Zn4Se3S [R3m] / r2SCAN / density ρ: 5.02 g/cc / E_hull (compound itself excluded from the hull): 9 meV atom⁻¹ / energy of cohesion: 2.93 eV per atom
YGeBi [Cmcm] / HISS / calculated band-gap energy: 0.00 eV
Lu2OsB6 [Pbam] / r2SCAN / incompressibility: 229 GPa
Sb2Se2S [R3m] / r2SCAN+rVV10 and r2SCAN / strongest infrared line wavenumber: 67 1/cm / integrated IR intensity (strongest peak): 3372 km/mol / IR intensity summed over all modes: 5040 km/mol / highest polar LO phonon frequency: 260 1/cm
MnPtNi2 [P4/mmm] / PBEsol / density ρ: 12.62 g/cc / mean nearest-neighbour (NN) spacing: 2.576 Å / a-axis lattice constant: 3.644 Å / c lattice constant: 3.641 Å / ⟨d⟩ from the Mn site to its 12 NNs: 2.576 Å
TlSr2RuO6 [C2/m] / HSE06 / calculated band-gap energy: 1.78 eV
CuPdSe3 [P2_1/m] / r2SCAN / Fermi-level DOS projected onto Cu 3d orbitals (per eV per Cu atom): 0.30 / Fermi-level DOS projected onto Pd 4d orbitals (per eV per Pd atom): 0.24 / Fermi-level DOS projected onto Se 4p orbitals (per eV per Se atom): 0.41
SrAu2Sn2 [P4/nmm] / r2SCAN / average atomic basin volume of strontium from Bader analysis: 20.5 Å3 / average atomic basin volume of gold from Bader analysis: 28.3 Å3 / average atomic basin volume of tin from Bader analysis: 24.5 Å3
Ti11Ni4Ga9 [Cmmm] / r2SCAN / Vzz(Ni): 2.39 ×10²¹ V/m² / η of the EFG at Ni: 0.88 / Ni quadrupolar coupling constant CQ (absolute value): 9.38 MHz / highest-frequency Ni NQR line: 5.26 MHz
RhAg3Pd2 [P4/mmm] / PBEsol+DMFT / calculated band-gap energy: 0.00 eV
BaMg2Si2 [I4/mmm], holes / r2SCAN + spin-orbit coupling (remark: The undoped crystal's own electrons and holes change the coefficient by 10 μV/K or more up to 10²¹ per cm³ at 300 K, up to 10²¹ at 600 K and up to 10²¹ at 900 K, and the second set's often at heavier doping and lower temperature too. Those values, of which some even have their sign reversed, hang on the overlap, and on giving electrons and holes the same relaxation time. r2SCAN can close a real gap. HSE06 gives these bands no gap) / maximum PF/τ at 300 K: 1.2 ×10¹⁰ W/(m K² s) / maximum PF/τ at 600 K: 4.8 ×10¹⁰ W/(m K² s) / maximum PF/τ at 900 K: 7.5 ×10¹⁰ W/(m K² s)
GaAsO3 [R3m] / mTASK / average electron effective mass: 0.36 m_0